Computed values

* LaBiAl2O6 (space group P4/nbm): r²SCAN+D3(BJ) unit cell volume (Z = 2) 214.0 Å³, volume per atom 10.70 Å³
* In5P4As (space group #44): GFN1-xTB (tight binding) volume of the conventional unit cell 537.3 Å³, number of formula units Z 2
* ZrSi2C2Sn (space group #44): PBEsol unit cell volume 185.2 Å³, number of formula units Z 2
* Ru3Se5F2 (space group P21): r²SCAN+rVV10 unit-cell volume 1329 Å³, number of formula units Z 8
* KTlSiTe2S (space group C2/m): r²SCAN+rVV10 volume of the conventional unit cell (Z = 4) 779.3 Å³, volume per atom 32.47 Å³
* Mg2ZnN2 (space group #139): r2SCAN unit cell volume 118.7 Å³, number of atoms in the cell 10
* Ba2N2H (space group #15): PBEsol volume of the unit cell (20 atoms) 396.9 Å³
* Cs2Ba2Zn3P4 (space group P-3m1): r2SCAN unit cell volume (22 atoms) 642.4 Å³
* MgIrAl (space group #62): r2SCAN unit-cell volume 186.4 Å³, number of formula units Z 4
* K(H2S)(SH) (space group #36): r²SCAN+rVV10 volume of the unit cell (Z = 4) 403.4 Å³
* CrB-type HfAl: r2SCAN volume of the unit cell (Z = 4) 150.2 Å³
* Hf2TaNbC4 (space group #10): HSE06 unit cell volume 93.43 Å³, number of formula units Z 1, volume per atom 11.68 Å³
* Co2BiAsS2 (space group #4): PBEsol cell volume V 185.7 Å³, number of atoms in the cell 12
* Rb2CrBr4 (space group #139): MACE-MPA-0 (machine-learned potential) unit cell volume (Z = 2) 494.3 Å³, volume per atom 35.31 Å³
* PdAuSe4 (space group #10): r²SCAN+rVV10 unit cell volume (6 atoms) 131.1 Å³
* Ni4GeSi3 (space group #6): PBE unit cell volume 100.8 Å³, number of formula units Z 1, volume per atom 12.60 Å³